Computed values

Ni6Cu2C (Fm-3m) | HSE06 hybrid DFT | K0: 196 GPa
Be2(BO3)(OH)·H2O (P1), at 300 K | r2SCAN+rVV10 | median speed of heat-carrying phonons along the lowest-κ direction: 2.5 km/s | median heat-carrier lifetime in the least thermally conductive direction: 7.7 ps
K2CN2 (C2/m) | r2SCAN meta-GGA | shear modulus μ: 14.2 GPa | modulus of elasticity: 37.4 GPa | lateral contraction ratio ν: 0.32 | mass per unit volume: 2.19 g/cm3 | K: 33.9 GPa | AU: 2.1
rhombohedral Sr₄O₃ (R3̄m), at 4 gigapascals | r2SCAN meta-GGA | average DOS within approximately ±0.2 eV of the Fermi level: 0.285 states/eV per atom
monoclinic silyl fluoride (P2₁/c) | HSE06+D3 | calculated smallest direct gap: 7.665 eV | reciprocal of the direction-averaged inverse hole effective mass: 2.316 m_e
Sc2Pt2InGa3 (Cm) | r2SCAN meta-GGA | single-crystal elastic constant C11: 211 GPa | single-crystal elastic constant C12: 83.5 GPa | single-crystal elastic constant C13: 82.2 GPa | single-crystal elastic constant C22: 201 GPa | single-crystal elastic constant C23: 115 GPa | single-crystal elastic constant C33: 145 GPa
triclinic CuHg₃AlO₅ (P1̄) | r2SCAN+rVV10 | average volume per atom: 14 Å³ per atom
monoclinic Sr₂Ti₆O₁₃ (C2/m) | r2SCAN+U | Δa/a0 in percent at a ΔV/V0 of 1%: 0.59 | percentage b-axis strain at 1% volumetric strain: 0.15 | relative change in cell parameter c (%) for a relative volume change of 1%: 0.29
trigonal Ac₃Ga₂CrO₉ (P3̄m1) | r2SCAN+U | density-of-states mass of conduction electrons: 1.0 m_e | CB effective density of states at 300 K: 2.5e+19 per cm³ | energy separation to the next conduction band of the same spin: 0.33 eV | mh*: 4.7 m_e | density-of-states mass md* for holes: 5.6 m_e | VB effective density of states at 300 K: 3.3e+20 per cm³
tetragonal MgFeIr₆ (P4/mmm) | r2SCAN meta-GGA | average volume per atom: 14 Å³ per atom
monoclinic Sr₃Zn₈Ga₃ (C2/m) | r2SCAN meta-GGA | imaginary part of the interband dielectric function at 3 eV: 11 | imaginary part of the interband dielectric function at 5 eV: 4.4
chalcopyrite silver indium telluride, at 1 gigapascals | HSE12 | calculated band gap: 1.3 eV [experiment: AgInTe2 (I-42d) at ambient pressure: band gap 1.0 eV]
monoclinic Mg(VO)₂(PO₄)₂ (P2₁/c) | r2SCAN+U (remark: without LO-TO splitting) | highest Γ-point phonon frequency: 1158 1/cm
monoclinic TiAsO₄ (Cm) | HSE06 hybrid DFT | calculated band gap: 4.1 eV
(011̄2)-oriented rhombohedral Zr₂NiAl₃ surface (R3̄m), a half-occupied layer of Al termination above Zr | r2SCAN meta-GGA | μ_loc (topmost Zr atoms): 0.06 μ_B | μ_loc (topmost Ni atoms): 0.27 μ_B
Li2SrMnCl6 (R3) | r2SCAN+U | net magnetic moment μ: 0.5 Bohr magnetons per atom
orthorhombic Ac₂OTe₂ (Ibam) | r2SCAN+rVV10 | average volume per atom: 31 Å³ per atom
hexagonal BaRu₃As₂ (P6/mmm), non-spin-polarized | r2SCAN meta-GGA | ΔEf: -0.3 eV per atom
BaRu2SiP (I4mm), -2% uniaxial strain along [001] | CHGNet 0.3.0 (machine-learned potential) | average volume per atom: 21 Å³ per atom
monoclinic SrTiSiO₅ (C2/c) | r2SCAN meta-GGA | ΔEf: -3.3 eV per atom
Ba2PbB2S6 (C2/m) | r2SCAN+rVV10 | conduction-band effective mass along b: 0.35 m_e | conduction-band effective mass at 10° from [101̄]: 0.38 m_e | conduction-band effective mass at 12° from [101]: 1.2 m_e
MnGa2Se4 (I-4) | r2SCAN meta-GGA | thermal pressure slope ∂Pth/∂T along a at 300 K: 0.97 MPa/K | thermal pressure slope ∂Pth/∂T along b at 300 K: 0.97 MPa/K | compressive thermal stress along c per unit temperature rise in a fixed cell at 300 K: 0.93 MPa/K
orthorhombic ordered In₀.₂₅Al₀.₇₅Sb (Pmn2₁), Hᵢ defect | the study of a defect (r2SCAN, against HSE06's band edges) | defect formation energy for a midgap Fermi level, minimized over the allowed atomic chemical potentials: 1.73 eV
orthorhombic BaCaCdSe₃ (Cmcm) | DFT (PBEsol) | average volume per atom: 28 Å³ per atom